Calculated properties

formula & space group & functional & silver 4d occupation number per atom & DOS-weighted average of E − E$_{VBM}$ over occupied Ag 4d states [eV] & platinum 5d occupation number per atom & DOS-weighted average of E − E$_{VBM}$ over occupied Pt 5d states [eV] & fluorine 2p occupation number per atom & DOS-weighted average of E − E$_{VBM}$ over occupied F 2p states [eV] \\
\hline
Ag$_2$PtF$_8$ & C2/m, #12 & r²SCAN & 9.3 & -2.40 & 7.3 & -3.48 & 5.6 & -3.61 \\